DFT results

- Sr2HoRuO6 (P21/c): r2SCAN average vibrational frequency of the strontium atoms 126 1/cm, average vibrational frequency of the holmium atoms 150 1/cm, average vibrational frequency of the ruthenium atoms 272 1/cm, average vibrational frequency of the oxygen atoms 395 1/cm
- V6Cr5Ir (Immm): r2SCAN average partial charge on vanadium by Bader partitioning 0.62 e, average partial charge on chromium by Bader partitioning -0.31 e, average partial charge on iridium by Bader partitioning -2.19 e